Simulation summary

## Zr<sub>2</sub>Ge (P-62m)
AM05 results
remark: doubtful: it includes the strain energy of another functional's geometry
formation energy from the elements: -0.77 eV per atom

## CdKSb (P4/nmm)
r²SCAN+rVV10 results
V<sub>zz</sub> at the Sb nucleus: 1.22 ×10²¹ V/m²
EFG asymmetry (Sb): 0.00
Sb quadrupolar coupling constant C<sub>Q</sub> (absolute value): 16.0 MHz
highest Sb NQR frequency: 4.80 MHz